Calculated properties

Crystal; Functional; Remark; Result; observed
orthorhombic NiSi (001)/rhombohedral LiRhO2 (0001) interface; r²SCAN+rVV10 with HSE06 band edges; this method failed a lab check: a barrier's change between two metals on one substrate; "n-type Schottky barrier 1.04 eV; p-type Schottky barrier 2.34 eV"; -
face-centered cubic Rh (110)/cubic AlP (110) interface; r²SCAN+rVV10 with HSE06 band edges; this method failed a lab check: a barrier's change between two metals on one substrate; "n-type Schottky barrier 0.82 eV; p-type Schottky barrier 1.44 eV"; -
B2 PrCd (111)/hexagonal AlN (0001)B interface, coincidence cell 3; r²SCAN+rVV10 with HSE06 band edges; "this method failed a lab check: a barrier's change between two metals on one substrate; 4f levels left out"; "n-type Schottky barrier 2.14 eV; p-type Schottky barrier 3.50 eV"; -
cubic ScSb (100)/orthorhombic Sr2Ge (001) interface; r²SCAN+rVV10 with HSE06 band edges; this method failed a lab check: a barrier's change between two metals on one substrate; "n-type Schottky barrier 0.633 eV; p-type Schottky barrier 0.150 eV"; -
hexagonal Mg (10-10)/orthorhombic SrCaSn (100) interface; r²SCAN+rVV10 with HSE06 band edges; this method failed a lab check: a barrier's change between two metals on one substrate; "n-type Schottky barrier 0.218 eV; p-type Schottky barrier 0.401 eV"; -
cubic LaH2 (111)/monoclinic Al2O3 (100) interface; r²SCAN+rVV10 with HSE06 band edges; this method failed a lab check: a barrier's change between two metals on one substrate; "n-type Schottky barrier 1.34 eV; p-type Schottky barrier 5.30 eV"; -
Ir (001) deposited on NaF (001); r²SCAN+rVV10 with HSE06 band edges; -; n-type Schottky barrier 4.85 eV; -
Y/AlSb (110) Schottky junction; r²SCAN with HSE06 band edges; "this method failed a lab check: a barrier's change between two contacts on one III–V crystal; this method failed a lab check: a barrier's change between two nitrides or other such compounds on Si or Ge"; "n-type Schottky barrier 0.70 eV; p-type Schottky barrier 0.87 eV"; -
orthorhombic WTe2 (001)/hexagonal InN (0001)A interface; r²SCAN+rVV10 with HSE06 band edges; this method failed a lab check: a barrier's change between two metals on one substrate; "n-type Schottky barrier -0.77 eV; p-type Schottky barrier 1.45 eV"; -
amorphous Hf2Y2O7 on 4H-SiC; r²SCAN with hybrid band edges; "a learned potential made the glass; this method failed a lab check: barrier for electrons"; CBM of Hf2Y2O7 relative to 4H-SiC 0.522 eV; -
Ru (0001) contact to single-layer WSe2; r²SCAN+rVV10 with HSE06 band edges; this method failed a lab check: a barrier's change between two contacts, against spectra; "n-type Schottky barrier 0.83 eV; p-type Schottky barrier 0.92 eV"; -
W (110) deposited on Hf-terminated SrHfO3 (101); r²SCAN+rVV10 with HSE06 band edges; -; n-type Schottky barrier 1.99 eV; -
ScSi on CdSe(000-1); r²SCAN with HSE06 band edges; "this method failed a lab check: a barrier's change between two contacts on one III–V crystal; this method failed a lab check: a barrier's change between two nitrides or other such compounds on Si or Ge"; "n-type Schottky barrier -0.15 eV; p-type Schottky barrier 1.56 eV"; -
face-centered cubic Au (110)/cubic InP (110) interface; r²SCAN+rVV10 with HSE06 band edges; this method failed a lab check: a barrier's change between two metals on one substrate; "n-type Schottky barrier 0.387 eV; p-type Schottky barrier 0.995 eV"; Au on InP: Schottky barrier for electrons = 0.52 eV (n-type), Schottky barrier for holes = 0.76 eV (300 K, vacuum cleaved, C-V)
face-centered cubic Pd (100)/orthorhombic InGaN2 (010) [wurtzite (10-10)] interface, coincidence cell 2; r²SCAN+rVV10 with HSE06 band edges; this method failed a lab check: a barrier's change between two metals on one substrate; "n-type Schottky barrier 0.521 eV; p-type Schottky barrier 1.07 eV"; -
face-centered cubic Ag (100)/cubic ZnTe (100) interface; r²SCAN+rVV10 with HSE06 band edges; this method failed a lab check: a barrier's change between two metals on one substrate; "n-type Schottky barrier 1.28 eV; p-type Schottky barrier 0.755 eV"; -
C2/m NbSb2(001) on I41/a BaMoO4(101), fit 2; r²SCAN+rVV10 with HSE06 band edges; this method failed a lab check: a barrier's change between two metals on one substrate; "n-type Schottky barrier 0.619 eV; p-type Schottky barrier 4.91 eV"; -
monolayer arsenene on TaS2; r²SCAN+rVV10 with HSE06 band edges; this method failed a lab check: a barrier's change between two contacts, against spectra; "n-type Schottky barrier 1.936 eV; p-type Schottky barrier 0.169 eV"; -
Ru/GaSb (001) Schottky junction; r²SCAN with HSE06 band edges; "this method failed a lab check: a barrier's change between two contacts on one III–V crystal; this method failed a lab check: a barrier's change between two nitrides or other such compounds on Si or Ge"; "n-type Schottky barrier 0.413 eV; p-type Schottky barrier 0.124 eV"; -
bct In (101)/tetragonal BaWO4 (101) interface, coincidence cell 3; r²SCAN+rVV10 with HSE06 band edges; this method failed a lab check: a barrier's change between two metals on one substrate; "n-type Schottky barrier 2.00 eV; p-type Schottky barrier 4.21 eV"; -
orthorhombic NiGe (011)/hexagonal CdS (10-10) interface; r²SCAN+rVV10 with HSE06 band edges; this method failed a lab check: a barrier's change between two metals on one substrate; "n-type Schottky barrier 0.39 eV; p-type Schottky barrier 1.80 eV"; -
VSi2/Cd2SeTe (001) Schottky junction; r²SCAN with HSE06 band edges; "this method failed a lab check: a barrier's change between two contacts on one III–V crystal; this method failed a lab check: a barrier's change between two nitrides or other such compounds on Si or Ge"; "n-type Schottky barrier 0.15 eV; p-type Schottky barrier 0.95 eV"; -
Fm-3m Pt(100) on R-3m LaCuO2(01-12); r²SCAN+rVV10 with HSE06 band edges; this method failed a lab check: a barrier's change between two metals on one substrate; "n-type Schottky barrier 2.06 eV; p-type Schottky barrier 1.76 eV"; -
ZrNi/GaN (10-10) Schottky junction; r²SCAN with HSE06 band edges; this method failed its lab check; "n-type Schottky barrier 0.78 eV; p-type Schottky barrier 2.37 eV"; -
ZrTe2 contact to single-layer MoS2; r²SCAN+rVV10 with HSE06 band edges; this method failed a lab check: a barrier's change between two contacts, against spectra; "n-type Schottky barrier 0.816 eV; p-type Schottky barrier 1.262 eV"; -
cubic TiC (100)/β-BeO2H2 (011) interface; r²SCAN+rVV10 with HSE06 band edges; this method failed a lab check: a barrier's change between two metals on one substrate; "n-type Schottky barrier 2.59 eV; p-type Schottky barrier 5.01 eV"; -
CaSi on CdZnTe2(001); r²SCAN with HSE06 band edges; "this method failed a lab check: a barrier's change between two contacts on one III–V crystal; this method failed a lab check: a barrier's change between two nitrides or other such compounds on Si or Ge"; "n-type Schottky barrier 0.03 eV; p-type Schottky barrier 1.45 eV"; -
hexagonal NbN (10-10)/orthorhombic Ca2Si (100) interface; r²SCAN+rVV10 with HSE06 band edges; this method failed a lab check: a barrier's change between two metals on one substrate; "n-type Schottky barrier 0.805 eV; p-type Schottky barrier -0.129 eV"; -
I4/mcm Hf2Si(001) on Pn-3m SiC2N4(100); r²SCAN+rVV10 with HSE06 band edges; this method failed a lab check: a barrier's change between two metals on one substrate; "n-type Schottky barrier 2.57 eV; p-type Schottky barrier 3.00 eV"; -
P63/mmc Zr(0001) on F-43m BAs(111)B, fit 2; r²SCAN+rVV10 with HSE06 band edges; this method failed a lab check: a barrier's change between two metals on one substrate; "n-type Schottky barrier 1.05 eV; p-type Schottky barrier 0.702 eV"; -
ZrVSi/3C-SiC (110) Schottky junction; r²SCAN with HSE06 band edges; this method failed its lab check; "n-type Schottky barrier 0.63 eV; p-type Schottky barrier 1.59 eV"; -
Ti3Ir/Cd2SeTe (001) Schottky junction; r²SCAN with HSE06 band edges; this method failed its lab check; "n-type Schottky barrier 0.05 eV; p-type Schottky barrier 1.05 eV"; -